Computed values

r2SCAN+rVV10 predicts that C$_{12}$H$_{10}$Eu$_{2}$O$_{16}$ (P$\bar{1}$, No. 2) has a C$_{11}$ of 53.1 GPa, a C$_{12}$ of 40.0 GPa, a C$_{13}$ of 27.1 GPa, a C$_{22}$ of 88.0 GPa, a C$_{23}$ of 49.9 GPa and a C$_{33}$ of 102 GPa.
r2SCAN+rVV10 predicts that K2AuBi (Cmcm) has a C$_{11}$ of 37.7 GPa, a C$_{12}$ of 11.9 GPa, a C$_{13}$ of 4.8 GPa, a C$_{22}$ of 39.8 GPa, a C$_{23}$ of 20.5 GPa and a C$_{33}$ of 26.0 GPa.
r2SCAN+rVV10 predicts that the copper titanium tin sulfide CuTiSn$_{2}$S$_{5}$ (Cmc2$_{1}$, No. 36) has a C$_{44}$ of 13.7 GPa, a C$_{55}$ of 21.3 GPa and a C$_{66}$ of 20.2 GPa.
r2SCAN+rVV10 predicts that C$_{6}$H$_{3}$N$_{2}$SBr (P$\bar{1}$, No. 2) has a C$_{24}$ of 1.7 GPa, a C$_{25}$ of 0.3 GPa, a C$_{26}$ of 4.5 GPa, a C$_{34}$ of -0.3 GPa, a C$_{35}$ of -5.2 GPa and a C$_{36}$ of 3.2 GPa.
r2SCAN gives Sc7Al3 (Immm) a C$_{44}$ of 23.2 GPa, a C$_{55}$ of 50.2 GPa and a C$_{66}$ of 54.8 GPa.
r2SCAN+rVV10 predicts that defect chalcopyrite ZnGa2Te4 (I-4) has a C$_{11}$ of 56.4 GPa, a C$_{12}$ of 25.8 GPa, a C$_{13}$ of 28.5 GPa, a C$_{33}$ of 58.5 GPa, a C$_{44}$ of 31.6 GPa and a C$_{66}$ of 30.7 GPa.
r2SCAN gives Yb(CH$_{3}$ON)$_{2}$(HCO$_{2}$)$_{3}$ (C2, No. 5) a C$_{46}$ of 0.9 GPa.
r2SCAN gives CdO (R3m) a C$_{11}$ of 138 GPa, a C$_{12}$ of 106 GPa, a C$_{13}$ of 91.5 GPa, a C$_{33}$ of 120 GPa, a C$_{44}$ of 16.6 GPa and a C$_{14}$ of 4.3 GPa.